Simulation summary

NbSe3 (niobium triselenide) (space group P21/m), (1 0 1) face; r²SCAN+rVV10; work function 4.85 eV
Li3MnPtO6 (space group C2); r2SCAN meta-GGA; electron effective mass 4.80 electron masses
Y2ZrIr3 (space group P63/mmc); r2SCAN meta-GGA; states at the Fermi level per eV per atom of its element (Y 4d) 0.41; states at the Fermi level per eV per atom of its element (Zr 4d) 0.70; states at the Fermi level per eV per atom of its element (Ir 5d) 0.24
Nb4InC2P (space group P-6m2); r2SCAN meta-GGA; colour CIELAB (L*) 76; colour CIELAB (a*) -2; colour CIELAB (b*) 0.00; colour CIELAB (C*) 2
BeZnSe2 (space group Pna21), Bi replacing Se (site 1 of 2), substitution level 1/16; r²SCAN+D3(BJ); theoretical widest gap near the Fermi level 1.793 eV; theoretical gap between filled and empty levels 0.299 eV
wurtzite cadmium selenide (space group P63mc); DFT-LDA; theoretical band gap 0.62 eV; vs expt.: band gap = 1.73 eV (wurtzite, at Γ)
diamond (carbon), As on a lattice site adjacent to Sn on a lattice site; HSE06 hybrid DFT (remark: As_C–Sn_C(0) may not be converged; As_C–Sn_C(-1) may not be converged; at or just beyond a band edge in HSE06); transition level above valence band (0/-1) 5.30 eV; transition level below conduction band (0/-1) 0.01 eV
LiBi(CO3)2 (space group R-3); r2SCAN meta-GGA; nearest neighbours (C–O) 1.29 Å; nearest neighbours (Li–O) 2.13 Å; nearest neighbours (Bi–O) 2.40 Å
ordered Hf0.5Zr0.5Ga3 (space group P4/mmm), neutral Ga vacancy (next to 8 Ga and 4 Hf), 32-site supercell; r2SCAN meta-GGA; mean outward shift of the defect site's first shell of neighbours -0.064 Å; largest shift of a host atom 0.122 Å
Ta3Nb8 (space group C2/m), neutral Nb vacancy (next to 4 Nb and 4 Ta), Ta-rich environment, 33 atoms per supercell; PET-MAD-S 1.6 (machine-learned potential); formation energy 2.73 eV
MgCo2Al (space group P4/mmm); r2SCAN meta-GGA; colour CIELAB (L*) 80; colour CIELAB (a*) 2; colour CIELAB (b*) 1; colour CIELAB (C*) 2
C22H24S2 (space group P-1), at 1 GPa; rVV10 (remark: doubtful); hole mass (harmonic mean over directions) 2.259 m_e
CsRb6Au2O (space group P1); r2SCAN meta-GGA; nearest neighbours (Rb–O) 2.71 Å; nearest neighbours (Cs–Au) 3.50 Å; nearest neighbours (Rb–Au) 3.53 Å
MgP2 (space group Pna21); r2SCAN meta-GGA; volume 23.0 Å³ per atom
Sc3As2Te (space group I4/mmm); r2SCAN meta-GGA; highest phonon energy 34 meV
chalcopyrite ZnSnN2 (space group I-42d), -1% uniaxial strain along [001]; DFT (PBEsol); energy relative to the unstrained cell 0.474 meV/atom; uniaxial stress, positive in tension -1.058 GPa
CsBrF2 (space group R-3m); SevenNet-l3i5 (machine-learned potential) (remark: doubtful: it relaxed to a cell whose proportions differ from the given one's by over 8%); formation energy -1.78 eV per atom
ZrCuAuIn (space group F-43m); r2SCAN meta-GGA; volume 18.0 Å³ per atom
La2PtGa3 (space group Imm2); DFT (PBEsol); density of states within about 0.2 eV of the Fermi level 0.786 states/eV per atom; shear modulus (Hill average) 29.76 GPa; Young's modulus (Hill average) 79.79 GPa; Poisson's ratio (Hill average) 0.340; longitudinal speed of sound in a polycrystal 3.856 km/s; transverse speed of sound in a polycrystal 1.897 km/s
LaMg3Ni (space group P21/m); r2SCAN meta-GGA; states at the Fermi level 0.49 per eV per atom
BeO (space group I4/m); DD-RSH-CAM; theoretical smallest direct gap 10.81 eV; vs expt.: BeO (wurtzite, P63mc): band gap = 10.63 eV (77 K, direct)
CaNiCo2O6 (0 0 1) (space group Cmcm), without spin polarization; r²SCAN+rVV10; surface energy 1.40 J/m²
Al0.8125Ga0.1875As0.8125Sb0.1875/In0.3125Al0.1875Ga0.5As heterojunction, (001) orientation, at the in-plane lattice constant of GaP0.5Sb0.5; HSE06 + spin-orbit coupling; electron barrier from the first layer into the second -0.411 eV; hole barrier from the first layer into the second -0.136 eV; theoretical first layer's gap 1.69 eV; theoretical second layer's gap 1.14 eV
Eu2FeN3 (space group P-1); HSE06 hybrid DFT; theoretical gap of one spin 1.88 eV
La6Co13In (space group I4/mcm); r2SCAN meta-GGA; electrons per atom (filled shells, In 5s) 1.2; band centre from the Fermi level (filled shells, In 5s) -5.27 eV; electrons per atom (filled shells, In 5p) 2.3; band centre from the Fermi level (filled shells, In 5p) -1.02 eV
RuCu2O5 (space group C2/m), neutral O vacancy (1-fold site), 32-site supercell; r2SCAN meta-GGA; mean outward shift of the defect site's first shell of neighbours 0.598 Å; largest shift of a host atom 0.816 Å
chalcopyrite CdGeAs2 (space group I-42d); optB86b-vdW; elastic constant C33 73.6 GPa; elastic constant C44 37.0 GPa; elastic constant C66 35.3 GPa; vs expt.: C33 = 83.4 GPa (chalcopyrite, single crystal, 290 K, ultrasonic wave velocity), C44 = 43.2 GPa (single crystal), C66 = 40.8 GPa (tetragonal, single crystal, 298 K)
Fm-3m ScAs(100) on F-43m BeSe(100); r²SCAN+rVV10; shortest distance across 2.19 Å; interface dipole -0.99 eV
ordered Al0.8Ga0.2Sb0.8As0.2 (space group Imm2); r2SCAN meta-GGA; theoretical band gap 1.01 eV
CoAuIn3 (space group P3m1), (11-20) surface, 4.5 Å film; optB88-vdW; density of states within about 0.2 eV of the Fermi level 0.737 states/eV per atom
Ca2MoO4 (space group Pbca); r²SCAN+U; rms displacement at 298 K (Ca, a) 0.090 Å; rms displacement at 298 K (Ca, b) 0.087 Å; rms displacement at 298 K (Ca, c) 0.073 Å; rms displacement at 298 K (Mo, a) 0.057 Å; rms displacement at 298 K (Mo, b) 0.057 Å; rms displacement at 298 K (Mo, c) 0.066 Å
ordered LiTlS0.5Te1.5 (space group C2); MACE-MPA-0 (machine-learned potential); lowest optical phonon at the zone centre (negative if imaginary) 34.54 cm⁻¹